Calculated properties

* SrZnCl4 [I41/a]: r²SCAN+rVV10 highest phonon frequency 315 cm-1, highest longitudinal phonon frequency at gamma 315 cm-1, mean phonon frequency 154 cm-1, Debye temperature of the mean phonon frequency 296 K, widest phonon gap 26 cm-1, zero point energy 28.7 meV/atom
* Ba3Pt4In4 [I-43m]: r²SCAN net moment 0.00 μB/atom
* Mg2GeO4 (magnesium orthogermanate) [Fd-3m], Li on the Mg site: r²SCAN with HSE06 band edges (remark: further charges may be stable) zero phonon line (electron capture at charge 0) 3.58 eV, relaxation energy (electron capture at charge 0) 1.23 eV, mean phonon energy (electron capture at charge 0) 64 meV, lower bound on the Huang Rhys factor (electron capture at charge 0) 19.1, classical barrier to nonradiative capture (electron capture at charge 0) 1.13 eV, emission peak if radiative (electron capture at charge 0) 2.36 eV
* V3GeC [Cmcm], (010)-oriented surface, terminated by half a layer of Ge, with Ge beneath: r²SCAN work function 5.10 eV
* ScHf4N5 [R-3m]: PBEsol bulk modulus 268 GPa
* Ti3GeO8 [Pmmm]: PBEsol lowest optical phonon at the zone centre (negative if imaginary) -79.39 cm⁻¹
* Ca3Zr3WN8 [R-3m]: r²SCAN bulk modulus 167 GPa
* SrLa5Mg6 [Immm]: r²SCAN elastic constant (C11) 67.9 GPa, elastic constant (C12) 24.7 GPa, elastic constant (C13) -0.1 GPa, elastic constant (C22) 39.9 GPa, elastic constant (C23) 26.1 GPa, elastic constant (C33) 67.6 GPa